Calculated properties

formula; symmetry; system; method; remark; result
AgCu3F9; P21/m; -; r²SCAN; -; volume 12.0 Å³ per atom
copper(I) tetracyanoborate; P-43m, No. 215; biaxially strained by +1% in the (110) plane; HSE06+BSE; -; "binding energy of the lowest direct exciton 1.619 eV; energy of the lowest bright exciton 3.337 eV; refractive index at 589 nm with excitons 1.921"
PaFeSi; Cmcm, No. 63; -; r²SCAN; -; "field gradient Vzz (Fe) 8.60 ×10²¹ V/m²; field gradient's asymmetry (Fe) 0.12; field gradient Vzz (Si) 2.18 ×10²¹ V/m²; field gradient's asymmetry (Si) 0.20"
HfZrAg(100) surface; P4/nmm, No. 129; thickness t = 4.6 Å; r²SCAN; -; "mean distance to the nearest neighbour 2.932 Å; distance between the film's outermost nuclei 2.998 Å; shortest distance between two atoms 2.853 Å"
TlYSe2; P63/mmc; -; r2SCAN+rVV10; -; "nearest neighbours (Y–Se) 2.87 Å; nearest neighbours (Tl–Se) 3.29 Å"
Ti2CGe MAX phase; -; -; rev-vdW-DF2; -; volume 13.4 Å³ per atom
Ca3SbBO3; P63/mmc, No. 194; Ca-site vacancy, Wyckoff 4f, x = 1/3, y = 2/3, z = 0.61; r2SCAN with HSE06 band edges; further charges may be stable; "unpaired electrons (charge -1) 1; unpaired electrons (charge -2) 0.00"
Ga2BiSb; I-42d, No. 122; -; PBEsol; -; "density 6.49 g/cm³; energy above competing phases 30 meV/atom; states at Fermi level 0.03 per eV per atom"
TiIrGe; Pnma, No. 62; -; r²SCAN; -; "interband ε2 (0.5 eV) 20; interband ε2 (0.75 eV) 18; interband ε2 (1 eV) 28; interband ε2 (1.25 eV) 30; interband ε2 (1.5 eV) 30; interband ε2 (2 eV) 23"
thionyl chloride; P21/c, No. 14; -; r2SCAN+rVV10; -; bulk modulus 10 GPa
ZnSiAsP; I212121, No. 24; -; G0W0 from r2SCAN, with spin-orbit coupling where it matters, at 300 K; -; density-of-states mass of the electrons by G0W0 0.70 mₑ
monoclinic scandium oxide; -; Mn-on-Sc substitution, on the 4i (0.47, 0, 0.18) site; r2SCAN with HSE06 band edges; further charges may be stable; "unpaired electrons (charge +1) 3; unpaired electrons (charge 0) 4; unpaired electrons (charge -1) 5"
Au3Ca/alumina interface; -; -; r²SCAN; a learned potential made the glass; "work function of the parted electrode 2.780 eV; unrelaxed work of separation 1.638 J/m²"
Ca3Ni7SiGe; R-3m, No. 166; ordering with R-3m symmetry, 0% of pairs unlike; PBEsol; -; energy of formation -0.39 eV per atom
Sr2Cu(PO4)2; C2/m; -; r²SCAN; -; "elastic constant (C44) 15.1 GPa; elastic constant (C55) 32.5 GPa; elastic constant (C66) 23.7 GPa; elastic constant (C15) 0.1 GPa; elastic constant (C25) 6.5 GPa; elastic constant (C35) -5.7 GPa"
La2Cu3Ga; Fmmm; -; r²SCAN; -; "mean Bader basin volume (La) 23.2 Å³; mean Bader basin volume (Cu) 20.1 Å³; mean Bader basin volume (Ga) 23.1 Å³"
Zn3MnS4; P-43m; -; r2SCAN shifted to the HSE06 gap; -; "refractive index at long wavelengths 2.28; electronic permittivity 5.20; refractive index at 589 nm 2.38; Abbe number 18; onset of direct absorption at 1 per μm 3.25 eV; calculated onset above band gap 0.06 eV"
amorphous TeO2; -; S-on-O substitution, mean of the individual site values; HSE06; "this method missed its lab check; a learned potential made the glass; only 2 of 6 sites gave a value"; "vertical level above valence band (charge +1 to +2) 0.21 eV; vertical level below conduction band (charge +1 to +2) 3.70 eV"
Ti3Mn2Pt; P4/mmm, No. 123; -; r²SCAN; -; "electron phonon coupling lambda 0.11; three lowest branches share of lambda 41 %; superconducting temperature 0.00 K; superconducting temperature anisotropic 0.00 K; Sommerfeld coefficient with phonon enhancement 3.2 mJ/(K² mol of formula units); states of both spins at Fermi level 0.20 per eV per atom"
Al5C3N; P63/mmc; -; r²SCAN; -; "mean on site force constant (Al) 267 N/m; mean on site force constant (C) 302 N/m; mean on site force constant (N) 308 N/m"
La2Ru2Zn; Immm; -; r²SCAN; elastically unstable; "elastic constant (C44) 1.2 GPa; elastic constant (C55) -0.1 GPa; elastic constant (C66) -19.9 GPa"
Ti6MoPd; I4/mmm, No. 139; -; r²SCAN; -; "Neel temperature 380 K; mean field temperature 544 K; magnon bandwidth 130 meV; fastest magnon speed 24 km/s"
Bi6O8Te; R-3, No. 148; -; LAK; -; mean electron mass 0.59 electron masses
AuCrS2; R-3m, No. 166; -; r²SCAN; -; energy of formation -0.76 eV per atom